Cd3Ga2SnO8 (Cm, no. 8) | SevenNet-0 (machine-learned potential) | volume of the unit cell (Z = 2): 374.4 Å³ | volume per atom: 13.37 Å³
tetragonal LiBO2 | r2SCAN+rVV10 | volume of the unit cell: 113.3 Å³ | number of atoms in the cell: 16
Ti2Ag (I4/mmm, no. 139) | PET-OMAD-S (machine-learned potential) | volume of the unit cell: 99.19 Å³ | number of formula units Z: 2
CdGa2HfN4 (P3m1, no. 156) | HSE | volume of the unit cell (8 atoms): 99.92 Å³
ordered Sn0.5Ge2.5C (Cmm2, no. 35) | r²SCAN | volume of the unit cell (16 atoms): 289.8 Å³
YCu2InO4 (C2/m, no. 12) | MACE-MPA-0 (machine-learned potential) | volume of the unit cell (Z = 2): 243.0 Å³
TiCrN (P4/nmm, no. 129) | GGA-PBEsol | volume of the unit cell (6 atoms): 60.65 Å³
SmBiMoO5 (P-1, no. 2) | r2SCAN+rVV10 | volume of the unit cell: 984.3 Å³ | number of formula units Z: 8